Computed values

Calculations on Sc2Cu2Ga in P4/mbm (+2.4% uniaxial strain along [110], other dimensions held) with PBEsol yield a uniaxial stress σ (positive in tension) of 3.366 GPa.
With r2SCAN, we obtain for Y₇Co₄InGe₁₂ in No. 83 a plasma frequency of 2.40 eV, a r.m.s. Fermi speed of 3.13 ×10⁵ m/s, a ρ0λ product of 28.4 ×10⁻¹⁶ Ω m², a plasma frequency along the direction where it is lowest of 1.60 eV, a ħω_p (max) of 3.49 eV and a product of resistivity and electron mean free path along the most favourable axis of 14.2 ×10⁻¹⁶ Ω m².
With r²SCAN+rVV10, we obtain for YHBrCl in No. 187 a cell volume per atom of 20.8 Å3/atom.
With r²SCAN with HSE06 band edges, we obtain for the O self-interstitial (Oᵢ) in neodymium sulfate hydroxide in No. 14 a zero-phonon line for electron capture in charge state -1 of 3.87 eV.
With r2SCAN, we obtain for Co₂₄Pt₅ in No. 217 a Co 3d PDOS per atom integrated over occupied states of 7.7, a band center ε_3d − EF of occupied Co states of -2.97 eV, a Pt 5d PDOS per atom integrated over occupied states of 9.1 and a band center ε_5d − EF of occupied Pt states of -3.99 eV.
Calculations on Mg₃Ag in No. 185 with r2SCAN yield an imaginary part of the dielectric constant due to interband transitions at 3 eV of 5.3 and an imaginary part of the dielectric constant due to interband transitions at 5 eV of 1.1.
With HSE06, we obtain for AgCd₃Cl₈ in No. 12 a computed bandgap of 1.09 eV.
Calculations on MgCoNi(112) in No. 74 with r2SCAN yield an E_vac − EF of 3.86 eV.
With HSE06, we obtain for ZrIrCu in No. 63 (remark: doubtful: it includes the strain energy of another functional's geometry) a formation energy of -0.67 eV atom⁻¹.
With GFN1-xTB (tight binding), we obtain for Sn₆Si₃Ge in No. 160 (at 6 GPa) (remark: without LO-TO splitting) a maximum zone-center phonon frequency (no LO-TO splitting) of 417 cm⁻¹.
Calculations on Bi₂O₅ in No. 15 with HSE06 yield a computed minimum direct band gap of 0.41 eV and a bandgap calculated with spin–orbit coupling (SOC) of 0.40 eV.
Calculations on the PtTe–ML SnS interface with r²SCAN+rVV10 yield a work of adhesion W_adh for rigid separation of 0.384 J m-2, an interlayer distance of 3.222 angstrom, a contact work function of 4.771 eV and a shift of the vacuum level caused by the 2D overlayer of -0.248 eV.
With r²SCAN+rVV10, we obtain for a Ni₃Sn₄ (001) (C2/m)/Si₃Ge (110) (P4̄m2) [diamond structure (100)] stack a minimum distance across the interface d_min of 2.21 angstrom and an interface dipole of -0.21 eV.
With MS-B86bl, we obtain for the neutral Cu interstitial (Cuᵢ) in disodium peroxide in No. 194 (32-atom cell, O-rich) (remark: doubtful: it includes the strain energy of another functional's geometry) a defect formation energy of 2.71 eV.
With r2SCAN, we obtain for Pd12CuZn3 in P4/mmm a plasma frequency of 5.40 eV, a r.m.s. Fermi speed of 3.92 ×10⁵ m/s, a ρ0λ product of 8.12 ×10⁻¹⁶ Ω m², a plasma frequency along the direction where it is lowest of 5.24 eV, a ħω_p (max) of 5.48 eV and a product of resistivity and electron mean free path along the most favourable axis of 7.97 ×10⁻¹⁶ Ω m².
With r²SCAN with spin–orbit coupling, we obtain for holes in arsenopyrite-type RuSbS (remark: The undoped crystal's own electrons and holes change the coefficient by 10 μV/K or more up to 10¹⁹ per cm³ at 900 K, and the second set's often at heavier doping and lower temperature too. Those values hang on the gap, and on giving electrons and holes the same relaxation time. r2SCAN usually makes a gap too narrow. HSE06 gives these bands a gap of 1.49 eV) a peak thermoelectric power factor per relaxation time at 300 K of 29 ×10¹⁰ W/(m K² s), a peak thermoelectric power factor per relaxation time at 600 K of 49 ×10¹⁰ W/(m K² s) and a peak thermoelectric power factor per relaxation time at 900 K of 55 ×10¹⁰ W/(m K² s).
Calculations on a substitutional Al impurity at the Si site (AlSi) in La₃AgSiS₇ in No. 173 with r²SCAN with HSE06 band edges yield a (-/+) thermodynamic transition level above the valence band edge of 0.25 eV and a (-/+) thermodynamic transition level below the conduction band edge of 2.55 eV.
With r²SCAN+rVV10 with HSE06 band edges, we obtain for a missing Te atom (VTe) in AgMg₂InTe₄ in No. 121 (in the growth that favours it most) a defect formation energy with EF halfway between the VBM and CBM of 2.35 eV.
Calculations on Ti₄Fe₂In₅ in No. 10 with r2SCAN yield a (ρλ)_max (worst transport axis) of 66.2 ×10⁻¹⁶ Ω m².
Calculations on La₂Rh₄Ge₃ in No. 64 with r2SCAN yield a Ge 4s PDOS per atom integrated over occupied states of 1.3, a band center ε_4s − EF of occupied Ge states of -9.26 eV, a Ge 4p PDOS per atom integrated over occupied states of 2.7 and a band center ε_4p − EF of occupied Ge states of -3.61 eV.
Calculations on a substitutional N impurity at the O site (NO) in SrCu₂O₂ in No. 141 with r²SCAN with HSE06 band edges (remark: further charges may be stable) yield a zero-phonon line for electron capture in charge state 0 of 1.78 eV, a Franck–Condon relaxation energy on electron trapping by the 0 charge state of 0.40 eV, an avg. phonon energy (e⁻ capture at q = 0) of 45 meV, a lower limit on the Huang–Rhys factor for electron capture by a center of charge 0 of 8.9, a classical activation energy for non-radiative electron capture by a centre of charge 0 of 1.19 eV and an emission peak energy for radiative electron capture in charge state 0 of 1.38 eV.
With PBEsol, we obtain for NbTa₂Mo in No. 225 an intrinsic resistivity at 300 K of 9.7 μΩ cm.
With HSE06, we obtain for Ti4RuPd in P4/mmm (-1% biaxial strain in the (001) plane) (remark: without LO-TO splitting) a maximum zone-center phonon frequency (no LO-TO splitting) of 354 cm⁻¹.
Calculations on perovskite sodium magnesium hydride with r2SCAN yield a single-crystal elastic constant C11 of 81.3 GPa, a single-crystal elastic constant C12 of 23.7 GPa, a single-crystal elastic constant C13 of 16.8 GPa, a single-crystal elastic constant C22 of 74.7 GPa, a single-crystal elastic constant C23 of 23.3 GPa and a single-crystal elastic constant C33 of 81.8 GPa.
With r2SCAN, we obtain for Al₂TeS₂ in No. 9 (temperature: 300) a maximum directional lattice thermal conductivity at 300 K from the Boltzmann transport equation with r2SCAN of 5.14 W/m-K, a mean κ_lat at 300 K with no phonon–isotope scattering (r2SCAN phonon BTE) of 3.72 W/m-K, a τ_4ph⁻¹/τ_tot⁻¹ for heat-carrying modes (r2SCAN-BTE, T = 300 K) of 16.3 %, a MFP below which phonons contribute 50% of κ_lat at 300 K (r²SCAN, BTE) of 27.6 nm, a κ_lat along the a axis at 300 K from the phonon Boltzmann equation in r2SCAN of 3.04 W/m-K and a lattice thermal conductivity along the b axis at 300 K (BTE, r2SCAN) of 2.96 W/m-K.
With r²SCAN+U, we obtain for SrCrAmO₄ in No. 107 a mean Bader effective charge QB of Sr of 1.58 e, a mean Bader effective charge QB of Cr of 1.84 e, a mean Bader effective charge QB of Am of 2.02 e and a mean Bader effective charge QB of O of -1.36 e.
With r²SCAN+rVV10 with dielectric-dependent hybrid r²SCAN band edges, we obtain for I-42d CdSnP2(110) on F-43m AlAs(110) (remark: not checked against measurements) a VBO (CdSnP₂ relative to AlAs) of 0.32 eV and a CBO (CdSnP₂ relative to AlAs) of -0.63 eV.
With r²SCAN+rVV10, we obtain for Bi2Se3 in Pmmn a formation energy of -0.28 eV atom⁻¹. Experimentally, Bi2Se3 (R-3m) has a formation enthalpy of -145.5 kJ/mol (298.15 K).
With r2SCAN, we obtain for Zr₃Al₄C₆ in No. 166 (at 600 K) a median MFP of heat-carrying phonons of 15 nm, a median speed of heat-carrying phonons of 3.6 km s⁻¹ and a median lifetime of the phonons responsible for heat conduction of 4.0 ps.
Calculations on Br substituting for Se in pyrite-type MgSe2 in Pa-3 (1 in 16) with PBEsol yield a computed HOMO-LUMO energy gap ΔEHL of 0.431 eV.
Calculations on CmIrH₆ in No. 166 with r2SCAN yield a principal component of the electric field gradient at the hydrogen site of 1.22 ×10²¹ V/m², a (Vxx − Vyy)/Vzz at the H site of 0.26, a magnitude of the H quadrupole coupling constant of 0.084 MHz and a highest H NQR frequency of 0.069 MHz.
With r²SCAN+rVV10, we obtain for Y₅In₂Bi₂ in No. 64 a magnetization M of 0.11 μB/atom.